r2SCAN run on Ge2 Ir1 Mg1 [#63] finished: energy above the hull (EAH) = 11 meV/atom, E_coh = 4.54 eV atom⁻¹, electronic density of states at the Fermi level N(EF) = 0.25 per eV per atom, unrenormalised electronic heat capacity coefficient = 2.36 mJ/(mol K²), D_calc = 9.02 g/cm^3, heat of formation with spin-orbit effects included = -0.379 eV atom⁻¹
r2SCAN run on Zr2NiAs2 [P63/mmc] finished: vib. entropy (50 K) = 13.5 J/(mol K), vib. entropy (100 K) = 50.0 J/(mol K), vib. entropy (200 K) = 114.0 J/(mol K), vib. entropy (298 K) = 158.5 J/(mol K), vib. entropy (600 K) = 242.5 J/(mol K), vib. entropy (1000 K) = 305.5 J/(mol K)
r²SCAN+rVV10, harmonic run on As4 Ge1 Hg1 In2 [#121] finished: upper-to-lower edge frequency ratio of the lowest phonon band gap (r2SCAN, 1 if no gap) = 1.07, zero-point energy (r2SCAN) = 27.5 meV/atom, harmonic vibrational entropy at 298 K from r2SCAN = 313.6 J/(mol K)
r2SCAN run on Co1 Pt14 Zn1 [#38] finished: energy above the hull (EAH) = 57 meV/atom, E_coh = 5.45 eV atom⁻¹, electronic density of states at the Fermi level N(EF) = 1.27 per eV per atom, unrenormalised electronic heat capacity coefficient = 47.8 mJ/(mol K²), D_calc = 19.73 g/cm^3, heat of formation with spin-orbit effects included = -0.083 eV atom⁻¹
r²SCAN, harmonic, at constant volume run on Mg2 Tc1 [#129] finished: CV(298 K) from r2SCAN harmonic phonons = 68.4 J/(mol K)
r2SCAN run on Ba1 Ge1 Ir1 O6 [#149] finished: CV at 50 K = 34.2 J/(mol K), CV at 100 K = 72.9 J/(mol K), CV at 200 K = 132.3 J/(mol K), CV at 298 K = 168.3 J/(mol K), CV at 600 K = 207.0 J/(mol K), CV at 1000 K = 217.8 J/(mol K)
r2SCAN run on Er1 In1 Rh1 [#189] finished: energy above the hull (EAH) = 7 meV/atom, electronic density of states at the Fermi level N(EF) = 0.57 per eV per atom, unrenormalised electronic heat capacity coefficient = 4.02 mJ/(mol K²), D_calc = 10.35 g/cm^3
r2SCAN run on CaRhSiN [P4/nmm] finished: energy above the hull (EAH) = 0.0 meV/atom, E_coh = 5.44 eV atom⁻¹, electronic density of states at the Fermi level N(EF) = 0.12 per eV per atom, unrenormalised electronic heat capacity coefficient = 1.16 mJ/(mol K²), D_calc = 4.92 g/cm^3
r2SCAN run on Sc3AgGa12 [P4/mmm] finished: energy above the hull (EAH) = 57 meV/atom, E_coh = 3.39 eV atom⁻¹, electronic density of states at the Fermi level N(EF) = 0.36 per eV per atom, unrenormalised electronic heat capacity coefficient = 13.4 mJ/(mol K²), D_calc = 6.56 g/cm^3
r2SCAN run on Ir2 Sc1 Zr3 [#26] finished: energy above the hull (EAH) = 0.0 meV/atom, E_coh = 6.69 eV atom⁻¹, electronic density of states at the Fermi level N(EF) = 0.81 per eV per atom, unrenormalised electronic heat capacity coefficient = 11.52 mJ/(mol K²), D_calc = 9.51 g/cm^3, heat of formation with spin-orbit effects included = -0.804 eV atom⁻¹
PBEsol+DMFT run on C2 Cr1 Mo1 Ta1 V1 [#99] finished: Sommerfeld constant = 9.102 mJ/(mol K²)
PBEsol+DMFT run on TiAl2 [Cmmm] finished: Sommerfeld constant = 3.165 mJ/(mol K²)